Ti₄TaN₅ (titanium tantalum nitride) in I4/m, No. 87 (spin-orbit: if heavy) was studied in Eliashberg theory (on r²SCAN's linear response, with PBEsol's spin-orbit correction), where its Tc (isotropic Migdal–Eliashberg) equals 15.5 K, its anisotropic Migdal–Eliashberg critical temperature Tc (r²SCAN, SOC-corrected where applicable) equals 15.4 K, its electron-phonon coupling strength equals 0.92, its logarithmic average phonon frequency ω_log in r2SCAN, including any spin-orbit correction equals 27.2 meV, its Sommerfeld coefficient γ (r2SCAN, SOC-corrected where applicable) equals 18.13 mJ/(mol K²) and its clean-limit London penetration depth (r2SCAN, with any spin-orbit correction) equals 38 nm. Within isotropic Eliashberg theory in r²SCAN, Mg₅Ga₂ intermetallic in Ibam, No. 72 is found to have a Tc (isotropic Migdal–Eliashberg) of 0.3 K. Sc₂Mo₂C₃ (scandium molybdenum carbide) in C2/m, No. 12 (spin-orbit: if heavy) was studied in isotropic Eliashberg theory in r²SCAN, where its Tc (isotropic Migdal–Eliashberg) equals 0.0 K.